Computed values

MoPt3 [Pm-3m] by DFT (PBEsol) => elastic constant C12 223.2 GPa, elastic constant C44 136.6 GPa, largest spin moment on one atom 1.219 μB, Poisson's ratio (Hill average) 0.323, longitudinal speed of sound in a polycrystal 4.769 km/s, transverse speed of sound in a polycrystal 2.437 km/s
HfFeIr$_{2}$ [P4/mmm] by DFT (PBEsol) => elastic constant C12 158.5 GPa, elastic constant C13 212.5 GPa, elastic constant C33 382.6 GPa, elastic constant C44 153.2 GPa, largest spin moment on one atom 1.933 μB, Poisson's ratio (Hill average) 0.289